First-principles data

| formula | space group | functional | interband ε2 averaged over 800–2500 nm |
|---|---|---|---|
| TiCrGe | P-62m | r²SCAN | 23 |